Formula	Symmetry	Theory	Unit cell volume (Z = 2) [Å³]
monoclinic Al2Ca3O6	P21	r2SCAN	300.5